Simulation summary

Compound & Symmetry & Functional & Remark & Result \\
\hline
Ag3AuZn & C2/m & r²SCAN & - & elastic modulus c46 -4.2 GPa \\
Fe₂Ni₅Zr₂ & #12 & r²SCAN & - & elastic modulus c46 8.1 GPa \\
Ca₂GaInN₂ & #99 & r²SCAN & - & elastic modulus c11 139 GPa; elastic modulus c12 40.5 GPa; elastic modulus c13 43.8 GPa; elastic modulus c33 200 GPa; elastic modulus c44 58.6 GPa; elastic modulus c66 41.1 GPa \\
Ba2YMnS5 & Cmc21 & r2SCAN+rVV10 & - & elastic modulus c44 13.6 GPa; elastic modulus c55 37.3 GPa; elastic modulus c66 30.5 GPa \\
Ag₄YZn₂ & #139 & r²SCAN & - & elastic modulus c11 118 GPa; elastic modulus c12 101 GPa; elastic modulus c13 62.0 GPa; elastic modulus c33 173 GPa; elastic modulus c44 19.0 GPa; elastic modulus c66 28.5 GPa \\
NbS₄V & #35 & r2SCAN+rVV10 & elastically unstable & elastic modulus c44 -6.3 GPa; elastic modulus c55 60.8 GPa; elastic modulus c66 19.3 GPa \\
MoNb₃O₁₂Sr₄ & #229 & r2SCAN+U & - & elastic modulus c11 341 GPa; elastic modulus c12 98.0 GPa; elastic modulus c44 67.3 GPa \\
AsCdPSn & #24 & r2SCAN+rVV10 & - & elastic modulus c44 39.1 GPa; elastic modulus c55 38.1 GPa; elastic modulus c66 37.9 GPa \\
BaCu₅P₂Zn & #123 & r²SCAN & - & elastic modulus c11 180 GPa; elastic modulus c12 4.5 GPa; elastic modulus c13 68.8 GPa; elastic modulus c33 119 GPa; elastic modulus c44 42.3 GPa; elastic modulus c66 14.0 GPa \\
C₆H₁₃Cl₂NO & #2 & r2SCAN+rVV10 & - & elastic modulus c11 29.7 GPa; elastic modulus c12 5.7 GPa; elastic modulus c13 8.2 GPa; elastic modulus c22 20.2 GPa; elastic modulus c23 8.7 GPa; elastic modulus c33 26.0 GPa \\
Cu₄Na₂S₃ & #12 & r²SCAN & - & elastic modulus c44 21.5 GPa; elastic modulus c55 25.5 GPa; elastic modulus c66 16.8 GPa; elastic modulus c15 -6.6 GPa; elastic modulus c25 2.2 GPa; elastic modulus c35 0.4 GPa \\
AgAlSeTe & #9 & r2SCAN+rVV10 and r2SCAN & - & elastic modulus c44 23.4 GPa; elastic modulus c55 22.2 GPa; elastic modulus c66 12.4 GPa; elastic modulus c15 -1.6 GPa; elastic modulus c25 1.9 GPa; elastic modulus c35 -0.4 GPa \\
Ba₂HO₂₂P₆V₃ & #2 & r2SCAN+U & - & elastic modulus c45 9.9 GPa; elastic modulus c46 -13.3 GPa; elastic modulus c56 -9.6 GPa \\
CoNi₆Sb & #123 & r²SCAN & - & elastic modulus c11 287 GPa; elastic modulus c12 159 GPa; elastic modulus c13 151 GPa; elastic modulus c33 270 GPa; elastic modulus c44 103 GPa; elastic modulus c66 113 GPa \\
BaO₃Sn & #62 & r²SCAN & - & elastic modulus c44 49.7 GPa; elastic modulus c55 15.0 GPa; elastic modulus c66 14.2 GPa \\
In₆Pt₄Y & #121 & r²SCAN & - & elastic modulus c11 195 GPa; elastic modulus c12 61.8 GPa; elastic modulus c13 69.0 GPa; elastic modulus c33 204 GPa; elastic modulus c44 49.2 GPa; elastic modulus c66 39.1 GPa \\
PdS₄Sn & #10 & r2SCAN+rVV10 & - & elastic modulus c11 158 GPa; elastic modulus c12 41.3 GPa; elastic modulus c13 19.8 GPa; elastic modulus c22 155 GPa; elastic modulus c23 20.7 GPa; elastic modulus c33 28.3 GPa \\
NiCuAuZn & Pmmm & r²SCAN & - & elastic modulus c11 218 GPa; elastic modulus c12 142 GPa; elastic modulus c13 134 GPa; elastic modulus c22 217 GPa; elastic modulus c23 141 GPa; elastic modulus c33 223 GPa \\
C₂CoNd & #9 & r²SCAN & - & elastic modulus c11 284 GPa; elastic modulus c12 104 GPa; elastic modulus c13 98.8 GPa; elastic modulus c22 279 GPa; elastic modulus c23 98.4 GPa; elastic modulus c33 371 GPa \\
MgSeO₃·6H₂O & #146 & r2SCAN+rVV10 & - & elastic modulus c11 77.2 GPa; elastic modulus c12 43.3 GPa; elastic modulus c13 21.5 GPa; elastic modulus c33 31.7 GPa; elastic modulus c44 9.2 GPa; elastic modulus c14 -1.0 GPa \\
STa₂ & #129 & r2SCAN+rVV10 & - & elastic modulus c11 300 GPa; elastic modulus c12 158 GPa; elastic modulus c13 36.3 GPa; elastic modulus c33 94.5 GPa; elastic modulus c44 52.7 GPa; elastic modulus c66 134 GPa \\
CuInTe₄Y₂ & #63 & r2SCAN+rVV10 & - & elastic modulus c11 78.6 GPa; elastic modulus c12 30.8 GPa; elastic modulus c13 20.8 GPa; elastic modulus c22 61.3 GPa; elastic modulus c23 29.7 GPa; elastic modulus c33 75.1 GPa \\
Ag₂MnSbSe₄ & #31 & r2SCAN+rVV10 & - & elastic modulus c44 8.4 GPa; elastic modulus c55 5.4 GPa; elastic modulus c66 5.0 GPa \\
Sr6GaSi2 & Immm & r²SCAN & - & elastic modulus c11 50.9 GPa; elastic modulus c12 12.9 GPa; elastic modulus c13 10.7 GPa; elastic modulus c22 45.5 GPa; elastic modulus c23 10.0 GPa; elastic modulus c33 62.2 GPa \\